Y2Ag2In [P4/mbm] / r2SCAN meta-GGA / unscreened Drude ħω_p: 4.06 eV / minimum unscreened ħω_p over polarizations: 3.38 eV / energy of the lowest-lying plasmon: 6.18 eV / Q_LSP (−ε′/ε″) at 633 nm: 0.25 / solar absorptivity of the opaque material: 41 % / light transmittance τv of a 10 nm layer: 33 %